| Formula | Symmetry | Functional | Harmonic mean of the directional hole effective masses [m₀] | Highest Γ-point phonon frequency of the simulation cell [cm^-1] | ΔE_mix vs. P6̄m2 WMoSe₄ and P6̄m2 WMoTe₄ [meV per atom] |
|---|---|---|---|---|---|
| W2Mo2Te5Se3 | Pm | r2SCAN+rVV10 | 1.328 | 322.2 | 20.48 |